DFT results

1. Ba2SiTe2S2 [P21/m], (10-1) surface, ending in Ba over Te: r²SCAN+rVV10 calculated E<sub>g</sub>(surface) 1.85 eV
2. wurtzite cadmium telluride (21-30), CdTe termination above CdTe: r²SCAN+rVV10 calculated E<sub>g</sub>(surface) 1.23 eV
3. C4H14CdCl4N2 [P21/c], (001) surface, ending in H (out of HCl) over Cl (out of HCl) and H: r²SCAN+rVV10 calculated E<sub>g</sub>(surface) 4.12 eV
4. orthorhombic barium cuprate (110) [Cmcm], Ba termination above O: r2SCAN calculated E<sub>g</sub>(surface) 1.18 eV